Simulation summary

Formula; Symmetry; System; Theory; Remark; Result
Eu2STe; Pmc21; -; r2SCAN+SOC; -; "largest spin moment on one atom 6.551 μB; largest orbital moment on one atom, in size 0.146 μB"
1T-VSe2; P-3m1; +4.5% shear strain between [1-100] and [11-20]; HISS; doubtful: the cells may be in different spin or electronic states, so their differences needn't come from the stated change; largest spin moment on one atom 1.514 μB